SbBi3 in #229 was studied in OFR2, where its unit cell volume equals 258.0 Å³ and its number of formula units Z equals 2.
LiGeTaO5 in C2/c was studied in r²SCAN, where its unit cell volume (Z = 4) equals 401.3 Å³.
Within BEEF-vdW, B11 TiAu in #129 is found to have a unit cell volume (4 atoms) of 69.68 Å³.
Ti2Ta5Mo in #139 was studied in TM, where its unit cell volume (Z = 2) equals 276.0 Å³.
Within GGA-PBEsol, PbGeSiN4 in #6 is found to have a unit cell volume of 179.5 Å³ and a number of atoms in the cell of 14.
Within r²SCAN, Sr4CoN3 in C2/m is found to have a unit cell volume of 1414 Å³ and a number of atoms in the cell of 64.
Within r2SCANh, PbLu15W7ReO48 in P1 is found to have a unit cell volume (72 atoms) of 864.0 Å³.
Within r2SCAN+U, LiNiAl2O4 in C2/m is found to have a unit cell volume of 285.8 Å³ and a number of formula units Z of 4.
SrRh2B2 in #70 was studied in SevenNet-l3i5 (machine-learned potential), where its unit cell volume equals 616.6 Å³, its number of formula units Z equals 8 and its volume per atom equals 15.42 Å³.
YZn2AlGa in #22 was studied in GGA-PBEsol, where its unit cell volume (Z = 4) equals 352.6 Å³.
Within r²SCAN, ThTi2Si2C in #51 is found to have a unit cell volume (12 atoms) of 199.6 Å³.
Rb3TiF8 in #63 was studied in r²SCAN, where its unit cell volume (48 atoms) equals 907.2 Å³ and its volume per atom equals 18.90 Å³.